Simulation summary

At the DFT (r2SCAN) level, a neutral vacant nitrogen site in N5 Ti4 W1 in I4/m (N-rich) shows a formation energy of 1.58 eV.
At the r2SCAN+D3(BJ)+SOC level, a neutral W vacancy (12-fold site) in a sheet of WSTe (36-atom cell, from the pure elements) (remark: doubtful: it includes the strain energy of another functional's geometry) shows a formation energy of 3.76 eV.
At the DFT (r2SCAN) level, a neutral vacant silver site (next to 10 Ag and 2 Al) in Ag7 Al1 in C2/m (32-atom cell, Ag-rich) shows a formation energy of 0.78 eV.
According to DFT (r2SCAN), a neutral Mn vacancy in Y4MnOSe6 in P63mc (Mn-rich) has a formation energy of 2.26 eV.
At the PET-MAD-S 1.6 (machine-learned potential) level, a neutral S vacancy in a sheet of Ga2TeS (48-atom cell, from the pure elements) shows a formation energy of 3.54 eV.
According to DFT (r2SCAN), a neutral vacant tantalum site (4-fold site) in C2 Ir1 Ta4 in Cmcm (42-atom cell, from the pure elements) has a formation energy of 4.64 eV.
According to optPBE-vdW, a neutral Si-on-Bi antisite (site 2 of 2) in La8SiBi5 in I-4 (28-atom cell, from the pure elements) (remark: doubtful: it includes the strain energy of another functional's geometry) has a formation energy of 0.69 eV.
At the DFT (r2SCAN) level, a neutral vacant arsenic site in As2 Cs2 Hg1 K2 in R-3m (28-atom cell, from the pure elements) shows a formation energy of 2.28 eV.
According to hybrid DFT (HSE06), a neutral yttrium interstitial in Ca1 S1 Se1 Y1 in R3m (28-atom cell, from the pure elements) (remark: doubtful: it includes the strain energy of another functional's geometry) has a formation energy of 5.56 eV.
At the DFT (r2SCAN) level, a neutral Nb vacancy in fergusonite LaNbO4 in C2/c (Nb-rich) shows a formation energy of 13.58 eV.
At the MACE-MPA-0 (machine-learned potential) level, a neutral vacant silver site in Ag2 Bi1 K4 Sb1 in Amm2 (32-atom cell, from the pure elements) shows a formation energy of 0.81 eV.
At the DFT (r2SCAN) level, a neutral O vacancy in Y3BiO7 in P-1 (O-rich) shows a formation energy of 1.72 eV.
At the optB88-vdW level, a neutral Pt vacancy in PtPd4Cu3 in Pmma (32-atom cell, from the pure elements) (remark: doubtful: it includes the strain energy of another functional's geometry) shows a formation energy of 1.24 eV.
According to hybrid DFT (HSE06), a neutral vacant boron site in B1 O3 Tl3 in P63/m (28-atom cell, from the pure elements) (remark: doubtful: it includes the strain energy of another functional's geometry) has a formation energy of 9.77 eV.
According to rMS-RPBEl, neutral chlorine on the bromine site (site 1 of 2) in Br1 Cl3 Sb1 in P1 (30-atom cell, from the pure elements) (remark: doubtful: it includes the strain energy of another functional's geometry) has a formation energy of -0.37 eV.
At the SG4 level, a neutral Se vacancy (next to 3 Cd and 1 Hg) in CdHgSSe in Cm (32-atom cell, from the pure elements) (remark: doubtful: it includes the strain energy of another functional's geometry) shows a formation energy of 1.86 eV.
According to DFT (r2SCAN), a neutral vacant calcium site in Ca3 In2 O12 Si3 in Ia-3d (Ca-rich) has a formation energy of 10.70 eV.
According to DFT (r2SCAN), a neutral vacant zinc site in junitoite (CaZn2Si2O7·H2O) (Zn-rich) has a formation energy of 7.06 eV.
According to r2SCAN+rVV10, a neutral Sb vacancy in Zr2Ni4GaSb in P-3m1 (32-atom cell, from the pure elements) has a formation energy of 3.37 eV.
At the DFT (r2SCAN) level, neutral interstitial hydrogen in N2 S1 Te2 Y4 in C2/m (27-atom cell, from the pure elements) shows a formation energy of 0.35 eV.
At the DFT (r2SCAN) level, a neutral As vacancy in BeSnPAs in Cc (32-atom cell, from the pure elements) shows a formation energy of 2.11 eV.
According to HSE06+D3, a neutral vacant sulfur site in Bi4 S9 Y2 in C2/m (S-rich) has a formation energy of 2.46 eV.
At the DFT (r2SCAN) level, a neutral vacant indium site in Rh2O3(III)-type In2O3 (site 8c at 0.0 0.24 0.82, In-rich) shows a formation energy of 9.13 eV.
According to r2SCAN+rVV10, a neutral silver interstitial in Ag8 Pd1 in I4/mmm (27-atom cell, Pd-rich) (remark: doubtful: the cell, or its vacuum, may be too small for this result) has a formation energy of 5.03 eV.
At the DFT (r2SCAN) level, a neutral vacant germanium site in C2 Ge2 Si3 Sn1 in C2 (32-atom cell, from the pure elements) shows a formation energy of 2.25 eV.
At the DFT (r2SCAN) level, a neutral Mo vacancy in Mo2C in P-31m (Mo-rich) shows a formation energy of 2.22 eV.
At the DFT (LDA) level, neutral interstitial nitrogen in Ba1 Bi3 Pd2 in R-3m (24-atom cell, from the pure elements) (remark: doubtful: it includes the strain energy of another functional's geometry) shows a formation energy of 2.69 eV.
According to DFT (r2SCAN), a neutral vacant selenium site in Cd4 S3 Se1 in P-4m2 (32-atom cell, from the pure elements) has a formation energy of 3.07 eV.
At the SevenNet-l3i5 (machine-learned potential) level, a neutral vacant indium site (site 1 of 2) in As8 Ga5 In3 in Fmm2 (32-atom cell, from the pure elements) shows a formation energy of 1.68 eV.
At the DFT (r2SCAN) level, a neutral O vacancy in Li2CoSn3O8 in R-3m (O-rich) shows a formation energy of 4.20 eV.
At the DFT (r2SCAN) level, a neutral carbon interstitial in C5 Mo1 Ta2 Zr2 in C2/m (30-atom cell, from the pure elements) shows a formation energy of 3.42 eV.
According to DFT (r2SCAN), a neutral vacant phosphorus site in Ba1 Cu8 P4 in I4/m (P-rich) has a formation energy of 1.90 eV.